{"formula": "TcC3O3Cl", "sg": "I-43m", "xc": "r2SCAN+rVV10", "energy above hull [meV/atom]": 131, "cohesive energy [eV/atom]": 5.86, "density [g/cm³]": 2.79}
{"formula": "SiTe", "sg": "Cm", "xc": "r2SCAN and r2SCAN+rVV10", "remark": "signs depend on the cell's orientation", "electrons' part of the Pockels coefficient (r33) [pm/V]": 21.4, "electrons' part of the Pockels coefficient (r31) [pm/V]": -16.8, "electrons' part of the Pockels coefficient (r53) [pm/V]": -15.9, "electrons' part of the Pockels coefficient (r13) [pm/V]": 9.50, "electrons' part of the Pockels coefficient (r11) [pm/V]": -12.2, "electrons' part of the Pockels coefficient (r51) [pm/V]": 9.83}
{"formula": "m-HfO2", "case": "Ti_Hf–F_i center", "xc": "HSE06", "remark": "Ti_Hf–F_i can rearrange into a lower defect; F_i can rearrange into a lower defect", "binding energy (positive if they attract) (Ti_Hf(0) + F_i(-1) → Ti_Hf–F_i(-1)) [eV]": 0.19, "binding energy (positive if they attract) (Ti_Hf(-1) + F_i(-1) → Ti_Hf–F_i(-2)) [eV]": -0.02, "binding energy (positive if they attract) (Ti_Hf(-2) + F_i(-1) → Ti_Hf–F_i(-3)) [eV]": -0.14}
{"formula": "Au6Ca2Ge", "sg": "Fm-3m", "xc": "r2SCAN", "field gradient Vzz (Ca) [×10²¹ V/m²]": 0.00, "field gradient Vzz (Ge) [×10²¹ V/m²]": 0.00}
{"formula": "CuAu-I-type GaSb0.5As0.5", "case": "at T = 300 K", "xc": "r2SCAN+rVV10", "lattice thermal conductivity (a) [W/(m K)]": 28, "lattice thermal conductivity (b) [W/(m K)]": 28, "lattice thermal conductivity (c) [W/(m K)]": 24}
{"formula": "MgZnSnSe4", "sg": "I-4", "case": "at 600 K", "xc": "r2SCAN+rVV10", "lattice thermal conductivity (a) [W/(m K)]": 2.2, "lattice thermal conductivity (b) [W/(m K)]": 2.2, "lattice thermal conductivity (c) [W/(m K)]": 2.5}
{"formula": "MgGaAlTe3Se", "sg": "P1", "xc": "r2SCAN+rVV10", "distance to the next valence band [eV]": 0.03}
{"formula": "ilmenite-type MnNiO3", "sg": "R-3", "case": "at T = 300 K", "xc": "r2SCAN+U", "median free path (heat carriers) [nm]": 97, "median speed (heat carriers) [km/s]": 4.2, "median lifetime (heat carriers) [ps]": 19}
{"formula": "AlNiHf2", "sg": "Pmm2", "xc": "HSE06", "lowest optical phonon at the zone centre (negative if imaginary) [cm⁻¹]": 53.10}
{"formula": "Ag3SrF12", "sg": "R-3c", "xc": "r2SCAN", "nearest neighbours (Ag–F) [Å]": 1.91, "nearest neighbours (Sr–F) [Å]": 2.60}
{"formula": "Cs3Mo2O7Br", "sg": "P63/mmc", "xc": "r2SCAN", "shear modulus [GPa]": 11.1, "Young's modulus [GPa]": 28.8, "Poisson ratio": 0.30, "density [g/cm³]": 4.37, "hydrostatic bulk modulus [GPa]": 22.3, "universal anisotropy index": 0.53}
{"formula": "MoP2O7", "sg": "C2", "xc": "r2SCAN+U", "electron density of states mass [m_e]": 4.1, "effective density of conduction states at 300 K [per cm³]": 2.1e+20, "distance to the next conduction band of its spin [eV]": 1.14, "hole mass [m_e]": 7.0, "hole density of states mass [m_e]": 6.3, "effective density of valence states at 300 K [per cm³]": 3.9e+20}